Calculated properties

Q: What does DFT-r2SCAN give for monoclinic nickel diphosphide [#15]?
A: The cell volume (12 atoms) is 175.6 Å³ and the volume per atom is 14.64 Å³.

Task: estimate the DFT-r2SCAN result for trigonal Ag2In2Sb [#164].
Answer: cell volume (Z = 1) 121.8 Å³

Q: What does PET-OMat-S (machine-learned potential) give for c-boron phosphide?
A: The cell volume is 93.94 Å³ and the number of formula units Z is 4.

Task: estimate the DFT-PBEsol result for monoclinic Hg3S2Se [#8].
Answer: cell volume (24 atoms) 639.9 Å³

Q: What does r2SCAN+D3(BJ) give for TbSBr [Pmmn] (remark: not the ground state)?
A: The cell volume (Z = 2) is 176.0 Å³ and the volume per atom is 29.33 Å³.

Q: What does DFT-r2SCAN give for CsAcTh2Te4 [R-3m]?
A: The cell volume (hexagonal axes, 24 atoms) is 903.8 Å³ and the volume per atom is 37.66 Å³.

Q: What does DFT-r2SCAN give for orthorhombic Sr4PtAg3 [#25]?
A: The cell volume (Z = 1) is 240.8 Å³ and the volume per atom is 30.10 Å³.

Task: estimate the DFT-r2SCAN result for rhombohedral BaPdInSn [#160].
Answer: cell volume (hexagonal axes) 354.1 Å³ and number of formula units Z 3

Q: What does DFT-PBEsol give for Sr2HfZrO6 [Pmm2]?
A: The cell volume (10 atoms) is 140.0 Å³.

Task: estimate the DFT (LDA) result for hexagonal close-packed nickel.
Answer: cell volume (2 atoms) 20.14 Å³

Task: estimate the DFT-PBE result for tetragonal SiGe5C2 [#111].
Answer: cell volume 137.8 Å³, number of formula units Z 1 and volume per atom 17.22 Å³

Task: estimate the MACE-MPA-0 (machine-learned potential) result for Ga2AlAs3 [I-4m2].
Answer: cell volume (12 atoms) 282.6 Å³

Q: What does r2SCAN+rVV10 give for NaCl-type rubidium bromide?
A: The cell volume (Z = 4) is 321.0 Å³ and the volume per atom is 40.12 Å³.

Task: estimate the SCAN+rVV10 result for trigonal Ti3Pt3Ge2Si [#156].
Answer: cell volume (Z = 1) 151.7 Å³

Task: estimate the rev-vdW-DF2 result for monoclinic TlOH·H2O [#7].
Answer: cell volume 141.0 Å³ and number of formula units Z 2

Q: What does DFT-r2SCAN give for orthorhombic Ni2PbGe [#57]?
A: The cell volume (16 atoms) is 255.7 Å³ and the volume per atom is 15.98 Å³.

Task: estimate the DFT-r2SCAN result for cubic Ru4Cu3NiP4 [#215].
Answer: cell volume 158.6 Å³, number of formula units Z 1 and volume per atom 13.21 Å³

Task: estimate the r2SCAN+rVV10 result for tetragonal potassium cyanamide [#139].
Answer: cell volume (10 atoms) 178.6 Å³ and volume per atom 17.86 Å³

Q: What does MEAM (force field) give for tetragonal NiFe [#123]?
A: The cell volume (6 atoms) is 68.47 Å³.

Task: estimate the r2SCAN+rVV10 result for monoclinic cadmium gallium selenide [#7].
Answer: cell volume 356.4 Å³ and number of atoms in the cell 14

Task: estimate the DFT-HSE06 result for tetragonal CuZnPS4 [#82].
Answer: cell volume (Z = 2) 285.5 Å³ and volume per atom 20.39 Å³

Task: estimate the DFT-r2SCAN result for hexagonal CdHf4N3 [#194].
Answer: cell volume 226.1 Å³ and number of atoms in the cell 16

Task: estimate the DFT-PBE result for ReMoSbS2 [Pm].
Answer: cell volume (Z = 2) 190.2 Å³

Task: estimate the DFT-PBEsol result for rhombohedral alumina [#148].
Answer: cell volume (hexagonal axes) 270.0 Å³, number of formula units Z 6 and volume per atom 9.000 Å³

Task: estimate the DFT-r2SCAN result for trigonal Sr3SSe2 [#164].
Answer: cell volume 178.4 Å³ and number of atoms in the cell 6

Task: estimate the DFT (LDA) result for trigonal Zn3Hg3Se5Te [#156].
Answer: cell volume (Z = 1) 309.3 Å³

Task: estimate the DFT-PBEsol result for tetragonal TiMoRu2 [#123].
Answer: cell volume (Z = 1) 57.01 Å³ and volume per atom 14.25 Å³

Task: estimate the r2SCAN+D3(BJ) result for cubic WSTe [#216].
Answer: cell volume (48 atoms) 1064 Å³

Q: What does DFT-r2SCAN give for tetragonal MgTiIr2Sb2 [#115]?
A: The cell volume is 119.0 Å³, the number of atoms in the cell is 6 and the volume per atom is 19.84 Å³.

Task: estimate the DFT-r2SCAN result for Ca2Cl3F [Pmn21].
Answer: cell volume 255.9 Å³ and number of formula units Z 2

Task: estimate the DFT-r2SCAN result for tetragonal YRu4Sn6 [#121].
Answer: cell volume (22 atoms) 462.0 Å³

Q: What does Stillinger-Weber (force field) give for rhombohedral Cd4HgSe5 [#160]?
A: The cell volume (hexagonal axes) is 833.3 Å³ and the number of atoms in the cell is 30.